r2SCAN predicts that the Mg-Ni-Au compound Mg₄NiAu₂ (R3̄m) has a unit-cell volume (hexagonal axes, 21 atoms) of 377.6 Å³ and a volume per atom of 17.98 Å³.

r2SCAN gives Pb₂AuCuS₂F₂ (P4̄m2) a unit cell volume of 144.2 Å³, a number of formula units Z of 1 and a volume per atom of 18.03 Å³.

PBEsol gives tetragonal WO₃ (P4/ncc) a cell volume of 217.0 Å³ and a number of atoms in the cell of 16.

r2SCAN predicts that La5Mg (P-62m) has a volume of the unit cell (6 atoms) of 208.9 Å³ and a volume per atom of 34.81 Å³.